{"compound": "WNiRh", "space_group": "Imm2", "method": "DFT (r2SCAN)", "elastic constant (C11) [GPa]": 486, "elastic constant (C12) [GPa]": 251, "elastic constant (C13) [GPa]": 133, "elastic constant (C22) [GPa]": 372, "elastic constant (C23) [GPa]": 254, "elastic constant (C33) [GPa]": 501}
{"compound": "LaGdO3", "space_group": "Pnma", "method": "DFT (r2SCAN)", "calculated least direct gap [eV]": 4.76}
{"compound": "Ti5Te", "space_group": "#65", "method": "DFT (r2SCAN)", "states at the Fermi level [per eV per atom]": 0.75}
{"compound": "NiIr5Ga4", "space_group": "P4/mmm", "method": "DFT (r2SCAN)", "interband ε2 (3 eV)": 16, "interband ε2 (5 eV)": 7.7}